DFT results

With DFT-r2SCAN, we obtain for Rh2SnSr2 (#15) an energy above hull (E_hull) of 0.0 meV atom⁻¹, a crystal binding energy relative to isolated atoms of 4.12 eV/atom, an electronic density of states at the Fermi level N(EF) of 0.45 per eV per atom, a bare Sommerfeld coefficient of 5.35 mJ/(mol K²), a theoretical density of 6.76 g/cc and a SOC-corrected formation energy of -0.573 eV/atom.